Computed values

formula	symmetry	theory	result
Ti₄C₂PSe	#187	DFT (r2SCAN)	unit cell volume (8 atoms) 104.0 Å³
KV4S8	P-6m2	DFT (r2SCAN)	unit cell volume 294.8 Å³; number of formula units Z 1
zirconium titanium nitride ZrTiN	#65	DFT (PBEsol)	unit cell volume (12 atoms) 166.2 Å³
hexagonal ε-NbN	-	DFT (PBEsol)	unit cell volume (8 atoms) 84.34 Å³; volume per atom 10.54 Å³